Simulation summary

Formula  Space group  Theory  Result
Rb2CuVSe4  Fddd, #70  r2SCAN+rVV10  energy above hull 0.0 meV/atom; cohesive energy 3.76 eV/atom; density 4.35 g/cm³
Li3GaH6  P21/c  r²SCAN  energy above hull 85 meV/atom; cohesive energy 2.36 eV/atom; density 1.94 g/cm³
C13H10BrClN2PdS  P-1  r2SCAN+rVV10  energy above hull 343 meV/atom; cohesive energy 4.93 eV/atom; density 2.21 g/cm³
RbKSiTe2Se  C2/m  r2SCAN+rVV10  energy above hull 22 meV/atom; cohesive energy 3.27 eV/atom; density 3.75 g/cm³; formation energy with spin-orbit coupling -0.887 eV/atom